Within the study of adsorption in HSE06+D4 (starting from r2SCAN's structures), the (210) surface of TaCo2B3 (Pnma) is found to have a H adsorption energy (HSE06+D4) of -0.84 eV.